At the r2SCAN level, Sr2Ca2Zn [I4/mmm] shows a magnetization M of 0.03 Bohr magnetons per atom.
According to r2SCAN, Sc4Ir3Pt [P4/mmm, no. 123] has an optical dielectric constant (real part, 633 nm) of -7.9 and an imaginary relative permittivity (2nk) at 633 nm of 11.
According to PET-OMat-S (machine-learned potential), Ti2BN [Cmcm, no. 63] (+2.25% shear strain between [100] and [010]) has a lowest optical phonon frequency at Γ (imaginary shown as negative) of 180.7 1/cm.
At the r2SCAN level, ScOsGe [P-62m] shows a plasma frequency ωp of 2.62 eV, a Fermi-surface rms average of vF of 4.03 ×10⁵ m/s, a bulk resistivity × electron mean free path of 33.0 ×10⁻¹⁶ Ω m², a ħω_p,min of 0.86 eV, a max. plasma freq. of 4.37 eV and a resistivity × MFP along the best axis of 11.8 ×10⁻¹⁶ Ω m².
According to r2SCAN, a (101)-oriented Ti2Pt2AlSb surface [I-42d, no. 122] (outermost layer half a plane of Pt, subsurface TiSb) has a perpendicular relaxation of the outermost platinum atoms away from the slab's central plane of -0.28 Å.
According to HSE06 + spin-orbit coupling, InAs/GaAs0.0625Sb0.9375 on GaAs0.0625Sb0.9375(001) has an Ec(second layer) - Ec(first layer) of 0.808 eV, an Ev(first layer) - Ev(second layer) of -0.550 eV, a calculated band gap of the first layer of 0.303 eV and a calculated band gap of the second layer of 0.561 eV.
According to r2SCAN, a (0001)-oriented Pb2O3 surface [R-3, no. 148] (outermost layer Pb, subsurface 3 O) has a perpendicular relaxation of the outermost lead atoms away from the slab's central plane of -0.04 Å.
According to PET-OMat-S (machine-learned potential), Cu2CoGeSe4 [I-42m] has a volume per atom of 22.0 Å^3/atom.
According to PET-OMAD-S (machine-learned potential), TiGaN2 [P4/mmm, no. 123] has a bulk elastic modulus of 263 GPa.
At the r2SCAN level, InVO4-III (at 300 K) shows a Λ_median of heat-carrying phonons of 79 nm, a median group velocity of heat-carrying phonons of 2.9 km/s and a median lifetime of the phonons responsible for heat conduction of 27 ps.
At the GAM level, Cr4N [Fdd2, no. 43] (remark: doubtful: it includes the strain energy of another functional's geometry) shows a ΔHf of 0.28 eV/atom.
According to r²SCAN+rVV10, CuIn2Se4 [I-4] has a mean atoms-in-molecules (AIM) charge on Cu of 0.48 e, a mean atoms-in-molecules (AIM) charge on In of 1.09 e and a mean atoms-in-molecules (AIM) charge on Se of -0.66 e.
According to HSE06+BSE, Ca2Nb2O7 [C2/m] (-1% biaxial strain in the (001) plane) has a binding energy of the first direct exciton of 1.558 eV, an energy of the lowest optically active exciton of 4.338 eV and a BSE refractive index at 589 nm of 1.977. In experiments on unstrained Ca2Nb2O7 (phase not stated), the refractive index is 2.17 (single crystal, greatest principal value).
According to r2SCAN, Sc2AgSi2 [P4/mbm] has a mean interband ε″ (800–2500 nm) of 25.
According to PBEsol, chalcopyrite ZnSiAs2 [I-42d, no. 122] (at 0.5 GPa) has a lowest optical phonon frequency at Γ (imaginary shown as negative) of 71.44 1/cm.
According to LDA, Cr2Rh3 [I4/mmm, no. 139] has a DOS within ~0.2 eV of EF of 1.012 states/eV per atom.